First-principles data

crystal; symmetry; method; remark; result; observed
monoclinic SrRh3P2; C2/m; r2SCAN; -; "energy above the ground-state hull 68 meV per atom; cohesive energy per atom 5.08 eV per atom; electronic density of states at the Fermi level N(E_F) 0.39 per eV per atom; bare Sommerfeld coefficient 5.58 mJ/(mol K²); theoretical density 7.86 g cm⁻³"; -
monoclinic TaOI2; C2/m; r2SCAN+rVV10; -; "constant-volume heat capacity at 50 K 35.6 J/(mol K); constant-volume heat capacity at 100 K 64.4 J/(mol K); constant-volume heat capacity at 200 K 84.0 J/(mol K); constant-volume heat capacity at 298 K 90.8 J/(mol K); constant-volume heat capacity at 600 K 96.8 J/(mol K); constant-volume heat capacity at 1000 K 98.8 J/(mol K)"; -
Mg3P2; Ia-3; r2SCAN; -; "vibrational contribution to the entropy at 50 K 5.5 J/(mol K); vibrational contribution to the entropy at 100 K 28.0 J/(mol K); vibrational contribution to the entropy at 200 K 80.5 J/(mol K); vibrational contribution to the entropy at 298 K 121.5 J/(mol K); vibrational contribution to the entropy at 600 K 203.0 J/(mol K); vibrational contribution to the entropy at 1000 K 265.5 J/(mol K)"; standard entropy 77 J/(mol K) (298 K)
trigonal VCrRu; P3m1; r2SCAN; -; "energy above the ground-state hull 64 meV per atom; cohesive energy per atom 4.97 eV per atom; electronic density of states at the Fermi level N(E_F) 0.83 per eV per atom; bare Sommerfeld coefficient 5.88 mJ/(mol K²); theoretical density 8.52 g cm⁻³"; -
orthorhombic CsCuHfS3; Cmcm; r2SCAN, harmonic, at constant volume; -; harmonic phonon specific heat C_ph at 298 K using the r2SCAN functional 138.6 J/(mol K); -
orthorhombic IrAsTe; Pmn21; r2SCAN; -; "lowest optical-branch frequency at the BZ center (negative for an imaginary mode) 99.33 1/cm; isotropically averaged linear thermal expansion coefficient (TEC) at 300 K 6.242 ppm/°C; Grüneisen constant γ at 300 K 1.439; isobaric heat capacity C_p at T = 300 K 70.74 J/(mol K); S(298.15 K) 94.23 J/(mol K)"; -
orthorhombic YCuS2; P212121; r2SCAN; -; "ρ(300 K) 4.42 g cm⁻³; B_static 79 GPa; K(T = 0 K) 78 GPa; K(T = 300 K) 74 GPa; heat capacity at constant pressure (T = 300 K) 95.2 J/(mol K); specific heat c at T = 300 K 0.439 J g⁻¹ K⁻¹"; -
trigonal PtAs; P-3m1; r2SCAN, harmonic; -; "upper-to-lower edge frequency ratio of the lowest phonon band gap (r2SCAN, 1 if no gap) 1.21; zero-point energy (r2SCAN) 29.3 meV per atom; DFT (r2SCAN) vibrational entropy at T = 298 K 70.8 J/(mol K)"; -
Zr–Cu amorphous alloy (62 at.% Zr and 38 at.% Cu); -; r2SCAN; a learned potential made the glass; "vibrational entropy (300 K) 4.58 k_B per atom; ZPE 25.8 meV per atom"; -
hexagonal Sc2Co3Si; P63/mmc; PBEsol+DMFT; -; linear specific heat coefficient γ 15.762 mJ/(mol K²); -
amorphous Ge42Si14Te27Se17; -; r2SCAN+rVV10; a learned potential made the glass; "vibrational entropy (300 K) 4.65 k_B per atom; ZPE 30.0 meV per atom"; -
orthorhombic TaMo; Cmmm; PBEsol; -; "lowest optical-branch frequency at the BZ center (negative for an imaginary mode) 172.8 1/cm; isotropically averaged linear thermal expansion coefficient (TEC) at 300 K 5.605 ppm/°C; Grüneisen constant γ at 300 K 1.688; isobaric heat capacity C_p at T = 300 K 48.46 J/(mol K); S(298.15 K) 64.80 J/(mol K)"; -